1. AgGa3As2Se2 (P-4m2), +1.2% equibiaxial strain in (110): PET-MAD-S 1.6+D3(BJ) (machine-learned potential) E_strained − E_unstrained 1.675 meV per atom, average in-plane normal stress (+ tensile, − compressive) 0.941 GPa
2. In2GaP3 (I-4m2), -0.75% equibiaxial strain in (001): DFT (r2SCAN) E_strained − E_unstrained 0.937 meV per atom, average in-plane normal stress (+ tensile, − compressive) -0.823 GPa
3. ScZrTaO6 (P4_2nm), +2.4% equibiaxial strain in (001): r²SCAN+rVV10 E_strained − E_unstrained 15.49 meV per atom, average in-plane normal stress (+ tensile, − compressive) 8.274 GPa
4. B3 aluminium phosphide, -1.5% equibiaxial strain in (111): DFT (r2SCAN) E_strained − E_unstrained 5.974 meV per atom, average in-plane normal stress (+ tensile, − compressive) -3.164 GPa